Q: What does LDA give for a 2D sheet of TiSnS4 [P2/m] (2-layer)?
A: The cleavage energy Ecl is 0.3 J m⁻².

Task: estimate the LDA result for a sheet of Mo4S5SeTe2 [Cm] (1 layer).
Answer: cleavage energy Ecl 0.3 J m⁻²

Q: What does r²SCAN+rVV10 give for a sheet of rhombohedral CrCl3 [R-3] (2 layers)?
A: The cleavage energy Ecl is 0.2 J m⁻².

Q: What does PBE+D3(BJ) give for a sheet of As2Te3 [C2/m] (1 layer)?
A: The cleavage energy Ecl is 0.6 J m⁻².

Q: What does PBE+D3(BJ) give for a sheet of PdTa2S4Se2 [C2/m] (2 layers)?
A: The cleavage energy Ecl is 0.5 J m⁻².

Q: What does PBE+D3(BJ) give for a 2D sheet of ZrSnS2Se2 [Pm] (3-layer)?
A: The cleavage energy Ecl is 0.4 J m⁻².

Q: What does PBE+D3(BJ) give for a 2D sheet of WMo3SeTe7 [Pm] (2-layer)?
A: The cleavage energy Ecl is 0.6 J m⁻².

Task: estimate the PBE+D3(BJ) result for a 2D sheet of 1T-SnSe2 [P-3m1] (2-layer).
Answer: cleavage energy Ecl 0.4 J m⁻²

Q: What does SevenNet-0+D3(BJ) (machine-learned potential) give for a sheet of Cd2PCl [P3m1] (2 layers)?
A: The cleavage energy Ecl is 0.2 J m⁻².

Q: What does r²SCAN+rVV10 give for a 2D sheet of GeSb2SeTe3 [R3m] (1 layer thick) (remark: doubtful: it includes the strain energy of another functional's geometry)?
A: The cleavage energy Ecl is 0.3 J m⁻².

Q: What does PBE+D3(BJ) give for a 2D sheet of LaTe3 [Cmcm] (2-layer)?
A: The cleavage energy Ecl is 0.6 J m⁻².

Q: What does r²SCAN+D3(BJ) give for a 2D sheet of tolbachite (CuCl2) [C2/m] (2-layer) (remark: doubtful: the reference from which the result counts may be unsound)?
A: The cleavage energy Ecl is -0.4 J m⁻².

Q: What does PBE+D3(BJ) give for a 2D sheet of Sn2ZnO3 [P2_1/m] (2-layer)?
A: The cleavage energy Ecl is 0.2 J m⁻².

Task: estimate the rVV10 result for a 2D sheet of MnFePBr [Pmm2] (4-layer).
Answer: cleavage energy Ecl 0.6 J m⁻²

Task: estimate the LDA result for a 2D sheet of GeSSe [P3m1] (1 layer thick).
Answer: cleavage energy Ecl 0.2 J m⁻²

Q: What does PBE+D3(BJ) give for a 2D sheet of ZrTe2 [P-3m1] (2-layer)?
A: The cleavage energy Ecl is 0.6 J m⁻².